{"formula": "Sc2InGaS6", "sg": "P-3m1", "xc": "AM05", "unit cell volume [Å³]": 222.6, "number of formula units Z": 1, "volume per atom [Å³]": 22.26}
{"formula": "HgCrCl3", "sg": "R-3, no. 148", "xc": "r2SCAN+U+rVV10", "unit cell volume (hexagonal axes, Z = 6) [Å³]": 800.4}
{"formula": "Lu3SbTe2", "sg": "P-3m1, no. 164", "xc": "vdW-DF-cx", "unit cell volume [Å³]": 322.8, "number of formula units Z": 2, "volume per atom [Å³]": 26.90}
{"formula": "CsAu", "sg": "P-6m2", "xc": "MS1", "unit cell volume [Å³]": 101.2, "number of formula units Z": 1}
{"formula": "Ga2Te5", "sg": "I4/m", "xc": "PBEsol", "unit cell volume (14 atoms) [Å³]": 421.9}
{"formula": "CsTaF3", "sg": "P63/mmc", "xc": "PET-MAD-S 1.6 (machine-learned potential)", "unit cell volume (Z = 2) [Å³]": 182.4}
{"formula": "BiSb", "sg": "R3m, no. 160", "xc": "r²SCAN", "unit cell volume (hexagonal axes) [Å³]": 204.8, "number of formula units Z": 3, "volume per atom [Å³]": 34.14}
{"formula": "GeH3F", "sg": "P2_1/c, no. 14", "xc": "HSE06+D3", "unit cell volume (20 atoms) [Å³]": 273.9}